{"formula": "Si2O3", "sg": "#167", "lab value": "Si2O3 (phase not stated): refractive index 1.55 (film, at 550 nm, substrate at 303 K)", "xc": "HSE06, of the electrons alone, at long wavelengths", "n_max − n_min": 0.035, "n": 1.600}